First-principles data

Compound	Symmetry	Case	Theory	Remark	Result
CrNi2Zn	P4/mmm	-	DFT (r2SCAN)	-	abs. cross section per particle volume (small sphere in water, 400–700 nm) 12 μm²/μm³; abs. cross section per particle volume (small sphere in water, 700–1350 nm) 2.5 μm²/μm³
PdCaP2O7	Imma	-	DFT (r2SCAN)	-	highest infrared-active longitudinal optical mode frequency 1277 cm⁻¹
VAgTe4	C2/m	-	r2SCAN+rVV10	metallic, and in good metals electrons carry most of the heat	K/G 1.77; longitudinal sound velocity v_L 3.03 km s⁻¹; shear wave velocity 1.72 km s⁻¹; average speed of sound 1.91 km s⁻¹; Debye temperature 188 K; minimum lattice thermal conductivity κ_min 0.39 W m⁻¹ K⁻¹
La3Si3Cl2	C2/m	electron transport	HSE06 + SOC	-	S (900 K, doping 1e+18 cm⁻³) -22 μV K⁻¹; S (900 K, doping 1e+19 cm⁻³) -21 μV K⁻¹; S (900 K, doping 1e+20 cm⁻³) -21 μV K⁻¹; S (900 K, doping 1e+21 cm⁻³) -19 μV K⁻¹